Calculated properties

## Rb2AgAsS4 [P-1]
r2SCAN+SOC results
spin splitting ΔEVB: 0.00 meV
valence-band spin-splitting constant: 0.00 eV Å
spin-splitting energy ΔE (CB): 0.00 meV
spin-splitting coefficient α for conduction electrons: 0.00 eV Å

## GaGeCl [Cmcm]
r2SCAN+SOC results
spin splitting ΔEVB: 0.00 meV
valence-band spin-splitting constant: 0.00 eV Å
spin-splitting energy ΔE (CB): 0.00 meV
spin-splitting coefficient α for conduction electrons: 0.00 eV Å

## CsBrF6 (cesium hexafluorobromate) [R-3]
r2SCAN+SOC results
spin splitting ΔEVB: 0.00 meV
valence-band spin-splitting constant: 0.00 eV Å
spin-orbit split-off energy of the conduction band: 0.44 eV
spin-splitting energy ΔE (CB): 0.00 meV
spin-splitting coefficient α for conduction electrons: 0.00 eV Å

## Fr4AuBr3 [Cmmm]
r2SCAN+SOC results
spin splitting ΔEVB: 0.00 meV
valence-band spin-splitting constant: 0.00 eV Å
spin-splitting energy ΔE (CB): 0.00 meV
spin-splitting coefficient α for conduction electrons: 0.00 eV Å

## alpha-NaFeO2-type SrHfN2
r2SCAN+SOC results
spin splitting ΔEVB: 0.00 meV
valence-band spin-splitting constant: 0.00 eV Å
spin-splitting energy ΔE (CB): 0.00 meV
spin-splitting coefficient α for conduction electrons: 0.00 eV Å

## Sr2Ti6O11N2 [Cm]
r2SCAN+SOC results
spin splitting ΔEVB: 0.00 meV
spin-splitting energy ΔE (CB): 0.00 meV

## NASICON-type AgHf2(PO4)3
r2SCAN+SOC results
spin splitting ΔEVB: 0.00 meV
valence-band spin-splitting constant: 0.00 eV Å
spin-splitting energy ΔE (CB): 0.00 meV
spin-splitting coefficient α for conduction electrons: 0.00 eV Å

## Rb4TeSe [P4/mmm]
r2SCAN+SOC results
spin splitting ΔEVB: 0.00 meV
valence-band spin-splitting constant: 0.00 eV Å
spin-splitting energy ΔE (CB): 0.00 meV
spin-splitting coefficient α for conduction electrons: 0.00 eV Å

## KSc(SO4)2 [P-3m1]
r2SCAN+SOC results
spin splitting ΔEVB: 0.00 meV
valence-band spin-splitting constant: 0.00 eV Å
spin-splitting energy ΔE (CB): 0.00 meV
spin-splitting coefficient α for conduction electrons: 0.00 eV Å

## AgBiS2 [C2/c]
r2SCAN+SOC results
spin splitting ΔEVB: 0.00 meV
valence-band spin-splitting constant: 0.00 eV Å
spin-splitting energy ΔE (CB): 0.00 meV
spin-splitting coefficient α for conduction electrons: 0.00 eV Å

## C14H18Cl2N2O2 [P-1]
r2SCAN+SOC results
spin splitting ΔEVB: 0.00 meV
valence-band spin-splitting constant: 0.00 eV Å
spin-splitting energy ΔE (CB): 0.00 meV
spin-splitting coefficient α for conduction electrons: 0.00 eV Å

## RbK3Cu2As2 [Pm]
r2SCAN+SOC results
spin splitting ΔEVB: 0.00 meV
spin-splitting energy ΔE (CB): 0.00 meV
spin-splitting coefficient α for conduction electrons: 0.07 eV Å

## KSnP [P63mc]
r2SCAN+SOC results
spin splitting ΔEVB: 7 meV
valence-band spin-splitting constant: 0.10 eV Å
spin-splitting energy ΔE (CB): 47 meV

## BiGa2Se4 [P4/nnc]
r2SCAN+SOC results
spin splitting ΔEVB: 0.00 meV
valence-band spin-splitting constant: 0.00 eV Å
spin-splitting energy ΔE (CB): 0.00 meV
spin-splitting coefficient α for conduction electrons: 0.00 eV Å

## YAgS2 [I41md]
r2SCAN+SOC results
spin splitting ΔEVB: 0.00 meV
spin-splitting energy ΔE (CB): 0.00 meV

## ZrTeSe4 [C2/m]
r2SCAN+SOC results
spin splitting ΔEVB: 0.00 meV
valence-band spin-splitting constant: 0.00 eV Å
spin-splitting energy ΔE (CB): 0.00 meV
spin-splitting coefficient α for conduction electrons: 0.00 eV Å